DFT results

When Sr4Cu3In (No. 25) is calculated with r2SCAN, the EFG Vzz (In) is 6.24 ×10²¹ V/m², the EFG asymmetry parameter η at the In site is 0.09, the In quadrupolar coupling constant CQ (absolute value) is 116 MHz and the frequency of the uppermost In NQR line is 19.4 MHz.
When Ca7Sb3N2 (I4/mmm) is calculated with r2SCAN+rVV10, the EFG Vzz (N) is 0.92 ×10²¹ V/m², the EFG asymmetry parameter η at the N site is 0.00, the N quadrupolar coupling constant CQ (absolute value) is 0.455 MHz and the frequency of the uppermost N NQR line is 0.341 MHz.
We ran r2SCAN on TaV14W (No. 65) and found that its EFG Vzz (Ta) is 6.70 ×10²¹ V/m², its EFG asymmetry parameter η at the Ta site is 0.01, its Ta quadrupolar coupling constant CQ (absolute value) is 513 MHz, its frequency of the uppermost Ta NQR line is 110 MHz, its EFG Vzz (W) is 5.05 ×10²¹ V/m² and its EFG asymmetry parameter η at the W site is 0.32.
When Sr2Zn3GaGe4 (P-4m2) is calculated with r2SCAN, the EFG Vzz (Sr) is 1.56 ×10²¹ V/m², the EFG asymmetry parameter η at the Sr site is 0.43, the Sr quadrupolar coupling constant CQ (absolute value) is 11.5 MHz, the frequency of the uppermost Sr NQR line is 1.88 MHz, the EFG Vzz (Ga) is -4.38 ×10²¹ V/m² and the EFG asymmetry parameter η at the Ga site is 0.00.